DFT results

CrRuFe2P4 [Pm] by r²SCAN => unit cell volume (Z = 1) 96.64 Å³
α-germanium selenide by PBE0 => cell volume 193.7 Å³, number of atoms in the cell 8
cubic perovskite SrTaO3 [Pm-3m] by PET-OMat-S (machine-learned potential) => unit-cell volume 67.24 Å³, number of atoms in the cell 5
praseodymium oxytelluride (Pr$_{2}$O$_{2}$Te) [I4/mmm] by SevenNet-l3i5 (machine-learned potential) => cell volume V (10 atoms) 220.5 Å³
CSi$_{5}$ [P3m1] by GGA-PBEsol => cell volume V (6 atoms) 99.47 Å³, volume per atom 16.58 Å³
silicon carbide (SiC) [P-6m2] by GGA-PBEsol => unit-cell volume (Z = 1) 17.92 Å³
MnNi$_{6}$In [P4/mmm] by r²SCAN => conventional cell volume (Z = 1) 95.59 Å³
AlIn2GaAs2P2 [Cmm2] by GGA-PBEsol => conventional cell volume 383.8 Å³, number of formula units Z 2
Sr2HfZrO6 [Amm2] by GGA-PBE => volume of the unit cell 288.0 Å³, number of atoms in the cell 20
CuAlSO [P2/m] by r²SCAN => cell volume 105.0 Å³, number of atoms in the cell 8, volume per atom 13.12 Å³
Zr3Ti2Mn3 [R-3m] by r²SCAN => cell volume V (hexagonal axes, 48 atoms) 855.4 Å³, volume per atom 17.82 Å³
Bi2OS2 [P4/nmm] by MACE-MPA-0+D3(BJ) (machine-learned potential) => unit-cell volume (Z = 2) 215.3 Å³, volume per atom 21.53 Å³
Ru2PtAl3 [P2/m] by rev-vdW-DF2 => conventional cell volume (6 atoms) 82.05 Å³
Mg$_{2}$BeSe$_{3}$ [Cc] by GGA-PBEsol => volume of the unit cell (Z = 4) 543.5 Å³, volume per atom 22.65 Å³
YTaMo$_{2}$W$_{2}$ [Imm2] by GGA-PBE => unit cell volume (Z = 2) 223.6 Å³
Ag2BiCl5 [C2/c] by r2SCAN+rVV10 => conventional cell volume (32 atoms) 823.4 Å³